Calculated properties

r²SCAN+rVV10 predicts that a NaSc2PS2(01-18) slab [R-3m] has a surface energy γ of 0.8 J/m². DFT-r2SCAN gives a 6H-silicon carbide(10-12) slab (remark: may be polar) a surface energy γ of 3.6 J/m². Experiment gives SiC (hexagonal, P63mc) a mean surface energy of 3 J/m². optPBE-vdW predicts that the (010) surface of Ti-Mo compound Ti4Mo3 [Cm] (4.7 Å film) (remark: doubtful: it includes the strain energy of another functional's geometry) has a surface energy γ of 2.4 J/m². DFT-PBEsol gives a Sn2Ge3SeTe4(010) slab [Imm2] (12.0 Å film) a surface energy γ of 0.2 J/m². r²SCAN+U predicts that the (010) surface of calcium iron chromium oxide Ca2FeCrO5 [Pnma] (remark: may be polar) has a surface energy γ of 1.5 J/m². DFT-PBEsol predicts that the (0001) surface of lutetia (Lu2O3) [R-3c] (4.9 Å film) has a surface energy γ of 1.6 J/m². DFT-r2SCAN gives the (013) surface of titanium copper silicide TiCuSi [Pnma] a surface energy γ of 2.1 J/m². DFT-r2SCAN gives the (110) surface of beryllium cadmium oxide BeCdO2 [I-42d] (9.8 Å film) a surface energy γ of 1.1 J/m². DFT-PBEsol gives the (10-10) surface of tantalum arsenide (TaAs) [P63/mmc] (11.6 Å film) a surface energy γ of 1.8 J/m². r²SCAN+rVV10 predicts that the (101) surface of tin selenide Sn5Se6 [C2/m] has a surface energy γ of 0.3 J/m². DFT-r2SCAN gives an Ag16Cu8RhO4(PO4)7(111) slab [P1] (remark: perhaps lowered by a distortion) a surface energy γ of 0.5 J/m². DFT-r2SCAN gives a WFe4B2P(001) slab [I4/mcm] a surface energy γ of 1.6 J/m².